DFT results

crystal	space group	case	theory	remark	result	measured
Ca2YBiO6	R3	-	DFT-r2SCAN	-	rms displacement along one axis at 0 K (Ca) 0.047 Å; rms displacement along one axis at 0 K (Y) 0.035 Å; rms displacement along one axis at 0 K (Bi) 0.026 Å; rms displacement along one axis at 0 K (O) 0.058 Å	-
Mn4P6N12S	I-43m, cubic	at 600 K	DFT-r2SCAN	-	isotopically pure lattice thermal conductivity 12 W/(m K); isochoric heat capacity 2.81 MJ/(m³ K); heat capacity weighted anharmonic linewidth percent of frequency 1.6; cubic forces at classical thermal displacements percent of harmonic 17	-
MoFe4Au	F-43m, cubic	+2% biaxial strain in the (001) plane, other dimensions held	PBEsol+DMFT	-	largest lasting moment of a d shell in the paramagnet 1.262 μB; largest instantaneous moment of a d shell 2.135 μB; mass enhancement of the quasiparticles 2.954	-
Ti4CuZnC2	P-6m2	-	DFT-r2SCAN	-	plasma frequency 3.39 eV; rms Fermi velocity 3.21 ×10⁵ m/s; resistivity times mean free path 15.6 ×10⁻¹⁶ Ω m²; lowest plasma frequency 1.63 eV; highest plasma frequency 3.98 eV; resistivity times mean free path along best axis 11.4 ×10⁻¹⁶ Ω m²	-
Pnma Ir2Si(010) deposited on Fm-3m CoSi2(110)	-	-	r²SCAN+rVV10	-	work of separation 4.46 J/m²; shortest distance across 2.32 Å; contact potential 0.227 eV	-
2H-SnS2	-	Sn interstitial	r²SCAN+rVV10 with HSE06 band edges	further charges may be stable	transition level above valence band (+4/+3) 0.63 eV; transition level below conduction band (+4/+3) 1.69 eV; transition level above valence band (+3/+2) 0.74 eV; transition level below conduction band (+3/+2) 1.58 eV; transition level above valence band (+2/0) 1.85 eV; transition level below conduction band (+2/0) 0.47 eV	-
Tl(0001) deposited on graphite-structured C(0001)	-	-	r²SCAN+rVV10	-	spacing 3.43 Å	-
monolayer PdSe2 on ZrSiS	-	-	r²SCAN+rVV10	-	unrelaxed work of separation 0.305 J/m²; spacing 2.995 Å; work function of the contact 4.873 eV; change of vacuum level on adding the sheet -0.013 eV	-
FeNi2Au	R-3m, rhombohedral	-	DFT-r2SCAN	-	volume 13 Å³ per atom	-
Ca2SbF	Pmmn, orthorhombic	-	DFT-PBEsol	-	lowest optical phonon at the zone centre (negative if imaginary) 57.27 cm⁻¹	-
NiZr6Cl15	Im-3m, cubic	-	DFT-r2SCAN	-	rms displacement along one axis at 298 K (Ni) 0.084 Å; rms displacement along one axis at 298 K (Zr) 0.098 Å; rms displacement along one axis at 298 K (Cl) 0.130 Å	-
Cd0.75Mg0.25S0.5Se0.5/Hg0.25Zn0.1875Mg0.5625S heterojunction, strained to InP (001)	-	-	HSE06 + spin-orbit coupling	-	electron barrier from the first layer into the second 0.196 eV; hole barrier from the first layer into the second 0.216 eV; computed first layer's gap 2.144 eV; computed second layer's gap 2.556 eV	-
LaCuIn	P-62m, hexagonal	-	DFT-r2SCAN	-	interband ε2 (3 eV) 11; interband ε2 (5 eV) 6.7	-
RbAlSe2O8	P-3m1, trigonal	-	B1WC	-	computed smallest direct gap 4.806 eV	-
tetragonal BaO2	-	+4.5% shear strain between [001] and [110]	DFT-PBEsol	-	energy relative to the unstrained cell 3.158 meV/atom; shear stress 1.400 GPa	-
Nb3VO8	Cm	-	r²SCAN+U	has imaginary modes; may be too low, without LO-TO splitting	highest phonon frequency 836 cm-1	-
La3AlSe6	Cmc2_1, orthorhombic	-	HSE06+D3	-	computed band gap 2.6 eV	-
BaGe2As2	P4_2mc, tetragonal	Sn replacing As	r²SCAN+rVV10 with HSE06 band edges	-	emission width at 300 K (electron capture at charge 0) 0.19 eV	-
WCo2Zn	P4/mmm, tetragonal	-	WC	-	density of states within about 0.2 eV of the Fermi level 0.699 states/eV per atom; mean Fermi velocity 4.118 10⁵ m/s; shear modulus (Hill average) 114.4 GPa; Young's modulus (Hill average) 296.0 GPa; elastic constant C11 412.0 GPa; elastic constant C12 140.8 GPa	-
K3UNb2O9	P-3m1	-	r²SCAN+U	-	energy above hull 19 meV/atom; density 5.50 g/cm³	-
ErMn4Fe2Sn6	Cmm2, orthorhombic	-	DFT-r2SCAN	4f moments left out	net moment 0.0 μB per atom	-
SrLiAs	P6_3/mmc, hexagonal	-	DFT-HSE06	-	lowest optical phonon at the zone centre (negative if imaginary) 91.16 cm⁻¹	-
Pr6Fe13Bi	I4/mcm, tetragonal	-	DFT-r2SCAN	-	net moment without 4f moments 0.00 μB per formula unit	-
InS	R-3m	-	r²SCAN+D3(BJ)	-	computed band gap 1.2 eV	InS (β, orthorhombic, Pnnm): band gap 2.07 eV (indirect)